Calculated properties

1. Zr3Ir2Pd in Cmmm: r²SCAN absorption cross section per unit volume of a small sphere in water from 400 to 700 nm 19 μm²/μm³, absorption cross section per unit volume of a small sphere in water from 700 to 1350 nm 4.9 μm²/μm³
2. Pd4Ag3Te in I4/mmm: r²SCAN absorption cross section per unit volume of a small sphere in water from 400 to 700 nm 21 μm²/μm³, absorption cross section per unit volume of a small sphere in water from 700 to 1350 nm 5.1 μm²/μm³